GdRh2Al3 [P6/mmm] was studied in DFT (r2SCAN), where its formation energy from the elements equals -0.91 eV atom⁻¹.